{"compound": "CsC4O3SF9", "space_group": "P21", "method": "r2SCAN+rVV10", "hole density-of-states effective mass [m₀]": 6.9, "300 K effective density of valence-band states NV [cm⁻³]": 4.5e+20, "energy separation between the two highest valence bands [eV]": 0.00}
{"compound": "Fe3Sb2O4Br4", "space_group": "Cmce", "method": "r2SCAN+U+rVV10", "hole density-of-states effective mass [m₀]": 18, "300 K effective density of valence-band states NV [cm⁻³]": 1.9e+21, "E(VB) − E(VB−1) in the spin channel of the valence-band maximum [eV]": 0.02}